Task: estimate the MACE-MPA-0 (machine-learned potential) result for F4MgNi (space group Cmmm).
Answer: unit-cell volume (Z = 2) 136.8 Å³

Q: What does r2SCAN+U+rVV10 give for chromium pentafluoride (space group P21)?
A: The cell volume (Z = 4) is 305.0 Å³.

Q: What does PET-OMat-S (machine-learned potential) give for cubic boron arsenide (space group F-43m)?
A: The conventional cell volume (Z = 4) is 111.8 Å³.

Q: What does r2SCAN give for Cl2ILi (space group P63/mmc)?
A: The volume of the conventional unit cell is 219.0 Å³ and the number of atoms in the cell is 8.

Q: What does AM05 give for trimanganese silicide (space group Fm-3m)?
A: The unit cell volume is 170.8 Å³, the number of atoms in the cell is 16 and the volume per atom is 10.68 Å³.

Q: What does rev-vdW-DF2 give for Ga2SSe (space group P3m1)?
A: The volume of the unit cell is 189.0 Å³ and the number of formula units Z is 2.

Task: estimate the vdW-DF-cx result for silicon ditelluride (space group P-3m1).
Answer: cell volume V (Z = 1) 80.37 Å³

Task: estimate the r2SCAN result for As6BaPd4 (space group C2/c).
Answer: conventional cell volume (Z = 4) 886.6 Å³ and volume per atom 20.15 Å³

Q: What does r2SCAN+rVV10 give for C6H18Cl2N2O4 (space group P1)?
A: The unit cell volume is 281.6 Å³ and the number of atoms in the cell is 32.

Task: estimate the r2SCAN result for AgAsCsPaSe2 (space group Cmcm).
Answer: cell volume (Z = 4) 727.9 Å³

Q: What does r2SCAN give for BiO2Sc (space group P63/mmc)?
A: The volume of the unit cell is 127.4 Å³ and the number of atoms in the cell is 8.

Q: What does MACE-MPA-0 (machine-learned potential) give for GeMn4Os (space group Cmmm)?
A: The unit-cell volume (Z = 2) is 144.6 Å³.

Task: estimate the PBE0 result for AlCsLiNaO3 (space group Cc).
Answer: unit-cell volume 425.0 Å³, number of formula units Z 4 and volume per atom 15.18 Å³

Task: estimate the r2SCAN result for BeOs3Ta2 (space group P63/mmc).
Answer: unit cell volume (Z = 2) 175.3 Å³

Q: What does r2SCAN+U give for disodium chromate (space group Cmcm)?
A: The volume of the conventional unit cell (Z = 4) is 378.8 Å³.

Q: What does PBE give for rock-salt thulium phosphide?
A: The unit cell volume (8 atoms) is 173.9 Å³.